DFT results

compound	space group	method	remark	result	expt.
amorphous B38Si37Ca25 oxide	-	r2SCAN+rVV10	a learned potential made the glass	material density 2.414 g/cc; modulus of elasticity 48.627 GPa; average cation coordination number 4.177; mean nearest-neighbour bond distance 1.837 Å; ΔEf -2.915 eV/atom	-
Ga2SnS3	P3m1	r2SCAN+rVV10	-	D_calc 4.08 g/cc; E_compound − E_competing phases 57 meV/atom; cohesion energy 3.76 eV/atom	-
orthorhombic CoTe2	Pnnm	r2SCAN	-	D_calc 7.77 g/cc; E_compound − E_competing phases -34 meV/atom; cohesion energy 3.26 eV/atom; density of states at the Fermi energy 0.25 per eV per atom	density 8 g/cm³ (marcasite, from X-ray cell), cohesive energy 3.1 eV per atom (marcasite, atomization enthalpy at 298 K, emf cell)
TmLuO2(O2)	P2/m	r2SCAN+rVV10	-	D_calc 9.33 g/cc; E_compound − E_competing phases 1 meV/atom	-
cobalt-silicon-boron glass (56 at.% Co, 9 at.% Si and 35 at.% B)	-	r2SCAN	a learned potential made the glass	material density 7.36 g/cc	-
CuAuS	Pbcm	r2SCAN	-	D_calc 8.03 g/cc; E_compound − E_competing phases 58 meV/atom; cohesion energy 3.56 eV/atom	-
Sc2Co21B6	Fm-3m	r2SCAN	-	D_calc 7.92 g/cc; cohesion energy 5.15 eV/atom; density of states at the Fermi energy 0.83 per eV per atom	-
ZnNiCr4Se8	F-43m	r2SCAN	-	D_calc 5.58 g/cc	-
Si19.7La13.9Al5O48.5N12.9 glass	-	a learned potential	-	mass density ρm 4.251 g/cc; number density 71.574 atoms/nm³; average cation coordination number 5.193	-
TiGeO3	I4/m	r2SCAN+U+rVV10	-	D_calc 4.09 g/cc	-
LiNdO2	P2_1/c	r2SCAN	-	D_calc 6.15 g/cc; E_compound − E_competing phases -9 meV/atom	-
HgCd2S3	Imm2	r2SCAN	-	D_calc 5.64 g/cc; E_compound − E_competing phases 15 meV/atom; cohesion energy 2.52 eV/atom	-
silver-selenium glass (8 at.% Ag and 92 at.% Se)	-	r2SCAN+rVV10	a learned potential made the glass	material density 4.668 g/cc; modulus of elasticity 15.308 GPa; CN_avg 2.387; mean nearest-neighbour bond distance 2.447 Å; ΔEf 0.088 eV/atom	-
zirconium-yttrium-copper glass (36 at.% Zr, 33 at.% Y and 31 at.% Cu)	-	r2SCAN	a learned potential made the glass	material density 6.022 g/cc; CN_avg 12.063; mean nearest-neighbour bond distance 3.165 Å; ΔEf 0.002 eV/atom	-
AuAl2TiS5	Pm	r2SCAN+rVV10	-	D_calc 4.41 g/cc; E_compound − E_competing phases 114 meV/atom; cohesion energy 4.60 eV/atom; density of states at the Fermi energy 0.24 per eV per atom	-
ZTO glass (Sn:Zn = 60:40)	-	r2SCAN+rVV10	a learned potential made the glass	material density 6.378 g/cc; modulus of elasticity 119.402 GPa; average cation coordination number 5.361; mean nearest-neighbour bond distance 2.050 Å; ΔEf -1.704 eV/atom	-
K2Zn2HfSeS4	C2/c	r2SCAN	-	D_calc 4.06 g/cc; E_compound − E_competing phases 34 meV/atom; cohesion energy 3.91 eV/atom	-
Cu2PtSi	Pmmn	r2SCAN	-	D_calc 11.53 g/cc; E_compound − E_competing phases 56 meV/atom; cohesion energy 4.82 eV/atom; density of states at the Fermi energy 0.26 per eV per atom	-
NiCr2O7	P6_3/m	r2SCAN+U	-	D_calc 2.93 g/cc; E_compound − E_competing phases 11 meV/atom	-
PdCuC	P6_3/mmc	r2SCAN	-	D_calc 8.08 g/cc; E_compound − E_competing phases 260 meV/atom; cohesion energy 5.03 eV/atom; density of states at the Fermi energy 0.28 per eV per atom	-
YAlTeO6	P312	r2SCAN	-	D_calc 5.28 g/cc; E_compound − E_competing phases -11 meV/atom; cohesion energy 5.60 eV/atom	-
TiTa2O6	P4_2/mnm	r2SCAN	-	D_calc 8.05 g/cc; E_compound − E_competing phases 23 meV/atom; cohesion energy 7.20 eV/atom; density of states at the Fermi energy 0.07 per eV per atom	-
YCo2Al2	I4/mmm	r2SCAN	-	D_calc 5.36 g/cc	-
Pu2Te4O11Cl2	P-1	r2SCAN	-	D_calc 5.84 g/cc	-